r2SCAN+rVV10 run on RbUS₄ in No. 15 finished: energy above hull = 101 meV/atom, cohesive energy = 4.45 eV/atom, density = 4.29 g/cm³, formation energy with spin-orbit coupling = -1.278 eV/atom
r2SCAN meta-GGA run on CaYMgZn in No. 216 finished: nearest neighbours (Ca–Mg) = 3.23 Å, nearest neighbours (Y–Mg) = 3.23 Å, nearest neighbours (Y–Zn) = 3.23 Å
r2SCAN meta-GGA run on ordered W₀.₇₅Mo₀.₂₅S₂ in No. 187 finished: band edge's slope at 300 K (valence edge at a fixed lattice) = -0.01 meV/K, band edge's zero point shift (valence edge at a fixed lattice) = 1 meV, band edge's shift at 300 K (valence edge at a fixed lattice) = -1 meV
GGA-PBEsol run on PbHg3ZnTe5 in R3m (remark: without LO-TO splitting) finished: highest zone-center phonon = 171 cm⁻¹
GGA-PBEsol run on Ti₃Nb₂Mn₆Al in No. 164 finished: density = 7.19 g/cm³, energy above competing phases = 69 meV/atom, states at Fermi level = 1.01 per eV per atom
HSE06+SOC run on AlP0.375Sb0.625/In0.1875Ga0.8125As on GaAs0.75Sb0.25(001) finished: electron barrier from the first layer into the second = -0.457 eV, hole barrier from the first layer into the second = 0.136 eV, calculated first layer's gap = 1.23 eV, calculated second layer's gap = 0.911 eV
r2SCAN+U and HSE06 run on AgV₂(PO₄)(P₂O₇) in No. 15 finished: strongest infrared line = 1077 cm-1, strongest infrared line's intensity = 2040 km/mol, total infrared intensity = 16086 km/mol, highest polar longitudinal frequency = 1239 cm-1
r2SCAN with HSE06 band edges run on Ca2Hf7O16 in R-3, N on O's site, site 6c at 0 0 0.43 (remark: further charges may be stable) finished: zero phonon line (electron capture at charge 0) = 4.50 eV, relaxation energy (electron capture at charge 0) = 1.35 eV, mean phonon energy (electron capture at charge 0) = 54 meV, lower bound on the Huang Rhys factor (electron capture at charge 0) = 25.0, emission peak if radiative (electron capture at charge 0) = 3.15 eV
HSE06 hybrid DFT run on C₁₃H₁₃NO₆ in No. 2 finished: calculated least direct gap = 3.03 eV, calculated band gap with spin-orbit coupling = 2.96 eV
r2SCAN+rVV10 run on alpha-LiAlO₂ finished: shear modulus = 119 GPa, Young's modulus = 286 GPa
r2SCAN meta-GGA run on Nb₆WRh in No. 200 finished: interband ε2 (3 eV) = 19, interband ε2 (5 eV) = 15
r2SCAN meta-GGA run on MgVO3 in Cmcm, (101) surface, ending in MgVO3 over MgVO3 finished: outer atoms move out from slab middle (Mg) = -0.05 Å, outer atoms move out from slab middle (V) = -0.11 Å
r2SCAN+rVV10 run on ZnAl₁₀O₁₆ in No. 160 finished: bulk modulus = 215 GPa
r2SCAN, for the best-conducting or the mean polarisation run on Sc3AlSi2 in Immm (remark: above a zero of ε1 at 0.88 eV that is too damped to count) finished: energy of the lowest plasmon for the best-conducting or the mean polarisation = 15.69 eV
r2SCAN+U run on K₄PbNp₃O₁₂ in No. 229 finished: energy above hull = 1 meV/atom, density = 6.49 g/cm³
r2SCAN meta-GGA run on Ba₂Au₂Sn in No. 71 finished: shear modulus = 18.8 GPa, Young's modulus = 49.6 GPa, Poisson ratio = 0.32, density = 8.57 g/cm³, hydrostatic bulk modulus = 44.5 GPa, universal anisotropy index = 0.19
r2SCAN meta-GGA run on La₃MgFe₈ in No. 160 finished: mean Bader charge (La) = 0.95 e, mean Bader charge (Mg) = 1.49 e, mean Bader charge (Fe) = -0.54 e
HSE06+SOC run on ordered GeSe₀.₇₅S₀.₂₅ in No. 2, hole-type charge carriers finished: highest power factor over relaxation time (with a coefficient of at least 100 microvolt per K, 300 K) = 12 ×10¹⁰ W/(m K² s)
r2SCAN meta-GGA run on AgCuTiSe₃ in No. 11 finished: mean Bader charge (Ag) = 0.40 e, mean Bader charge (Cu) = 0.35 e, mean Bader charge (Ti) = 1.70 e, mean Bader charge (Se) = -0.82 e
r2SCAN meta-GGA run on La2AgP2O in C2/m, at 300 K finished: lattice thermal conductivity (a) = 1.8 W/(m K), lattice thermal conductivity (b) = 4.4 W/(m K), lattice thermal conductivity (c) = 2.3 W/(m K)
r2SCAN meta-GGA run on VMo₂Cr in No. 129 finished: magnetic moment = 0.00 μB per atom
GGA-PBEsol run on SrAgCuGe₂ in No. 119 finished: elastic constant C33 = 134.2 GPa, elastic constant C44 = 42.85 GPa, Drude plasma energy (mean over directions) = 5.686 eV, Drude plasma energy (in the basal plane) = 5.074 eV, Drude plasma energy (along c) = 6.747 eV, resistivity times mean free path, ρλ (mean over directions) = 13.62 10⁻¹⁶ Ω m²
r2SCAN+U run on K₃CeU₂O₉ in No. 156 finished: nearest neighbours (U–O) = 2.06 Å, nearest neighbours (Ce–O) = 2.21 Å, nearest neighbours (K–O) = 3.04 Å
r2SCAN+rVV10 with dielectric-dependent hybrid r2SCAN band edges run on cubic AlP(110)/tetragonal Si₃Ge(112) [diamond structure (110)] heterointerface, lattice match 2 (remark: this method missed its lab check) finished: valence offset (film less substrate) = -1.45 eV, conduction offset (film less substrate) = 0.29 eV
r2SCAN+rVV10 run on Sr3Zn2Bi4 in C2/m finished: interband ε2 (3 eV) = 16, interband ε2 (5 eV) = 6.9
HSE06 hybrid DFT run on Ag₃PS₃ in No. 14 finished: calculated band gap = 2.26 eV
HSE06+SOC run on LaTiGe3 in P63/mmc finished: undoped Seebeck coefficient (300 K) = -10 μV/K, undoped Seebeck coefficient (600 K) = -14 μV/K, undoped Seebeck coefficient (900 K) = -16 μV/K
HSE06 hybrid DFT run on CsMnRhCl₆ in No. 149 finished: calculated least direct gap = 3.26 eV
r2SCAN meta-GGA run on Sr2YScCu4Zn4 in C2/m finished: density = 5.552 g/cm³, mean distance to the nearest neighbour = 2.692 Å, lattice constant a = 16.74 Å, lattice constant b = 4.366 Å, lattice constant c = 7.563 Å, β of the conventional cell = 116.8 °
r2SCAN+SOC run on La₂MnAu₃Ge₄ in No. 115 finished: magnetic anisotropy constant = -0.80 MJ/m³, magnetic anisotropy energy = -1.0 meV per magnetic atom, spin magnetisation = 0.24 T
GGA-PBEsol run on Ta₂VMoC₂ in No. 156, zirconium-on-vanadium substitution (Zr_V), substituted fraction x = 1/4 (remark: doubtful: the average over energy may be far from the value at the Fermi level itself, and can even change the other way) finished: density of states within about 0.4 eV of the Fermi level = 0.430 states/eV per atom
r2SCAN+U run on CsMgTiF₆ in No. 74 finished: energy above hull = 0.0 meV/atom, density = 3.74 g/cm³